Q: What does PET-MAD-S 1.6 (machine-learned potential) give for PtCs2H2 in I4/mmm?
A: The conventional cell volume (10 atoms) is 258.6 Å³ and the volume per atom is 25.86 Å³.

Q: What does PET-OMat-S (machine-learned potential) give for PbGeSi6 in Amm2?
A: The unit cell volume (16 atoms) is 367.7 Å³.

Q: What does r²SCAN give for AlB2-type YB2?
A: The unit-cell volume is 36.44 Å³ and the number of formula units Z is 1.

Task: estimate the r²SCAN result for Ti2HfSr3O9 in P4/mmm.
Answer: cell volume 189.8 Å³, number of formula units Z 1 and volume per atom 12.65 Å³

Q: What does r²SCAN give for Zn3Cs2Te4 in Ibam?
A: The unit cell volume is 1266 Å³ and the number of formula units Z is 4.

Task: estimate the GFN1-xTB (tight binding) result for GaInP2 in P3m1.
Answer: unit cell volume 96.45 Å³ and number of formula units Z 1

Q: What does GGA-PBE give for Ho3Ni6Ge2 in Im-3m?
A: The conventional cell volume (Z = 4) is 686.0 Å³.

Task: estimate the CHGNet 0.3.0 (machine-learned potential) result for Cd2Hg2S3Se in P3m1.
Answer: unit-cell volume 219.9 Å³, number of formula units Z 1 and volume per atom 27.49 Å³

Q: What does r²SCAN+SOC give for Li3La2Ca in P4/mmm?
A: The unit cell volume is 182.8 Å³ and the number of formula units Z is 1.

Task: estimate the r²SCAN result for wolframite-type WMgO4.
Answer: volume of the conventional unit cell (Z = 2) 131.2 Å³

Q: What does r²SCAN+rVV10 give for HfFe2Se4 in C2/m?
A: The cell volume V is 279.3 Å³, the number of atoms in the cell is 14 and the volume per atom is 19.95 Å³.

Task: estimate the r²SCAN result for AlGa5Sb6 in P3m1.
Answer: unit cell volume 347.1 Å³ and number of formula units Z 1

Q: What does r²SCAN give for ordered In0.2Ga0.4Al0.4P in Cm?
A: The unit cell volume (20 atoms) is 427.5 Å³ and the volume per atom is 21.37 Å³.

Task: estimate the GGA-PBEsol result for SrYF5 in P-1.
Answer: volume of the unit cell 116.9 Å³ and number of formula units Z 1

Q: What does r²SCAN give for Na2CeS3 in C2/m?
A: The unit cell volume is 562.1 Å³, the number of atoms in the cell is 24 and the volume per atom is 23.42 Å³.

Q: What does LDA give for PtTiSe4 in P-3m1?
A: The conventional cell volume is 119.9 Å³, the number of atoms in the cell is 6 and the volume per atom is 19.99 Å³.

Q: What does r²SCAN+rVV10 give for SrSnAs in P4/nmm?
A: The volume of the unit cell is 178.6 Å³ and the number of atoms in the cell is 6.

Q: What does rVV10 give for Zr4HfS10 in C2/m?
A: The cell volume V is 690.5 Å³, the number of formula units Z is 2 and the volume per atom is 23.02 Å³.

Q: What does r²SCAN give for BaAl2O6Te in P-1?
A: The unit cell volume (Z = 8) is 1177 Å³.

Q: What does r²SCAN give for Cu2PdLa2 in C2/m?
A: The unit cell volume (20 atoms) is 463.2 Å³.

Q: What does PBE+D4 give for LiOH in P4/nmm?
A: The unit cell volume (Z = 2) is 52.88 Å³.

Q: What does PET-OMAD-S (machine-learned potential) give for ordered Sn0.25Si0.75 in P3m1?
A: The unit cell volume (4 atoms) is 93.00 Å³.

Q: What does r²SCAN give for Au4AgCu5 in P4/mmm?
A: The unit cell volume (10 atoms) is 145.1 Å³.

Task: estimate the GGA-PBEsol result for SnZn2SiAs4 in I-42m.
Answer: cell volume V 368.1 Å³ and number of formula units Z 2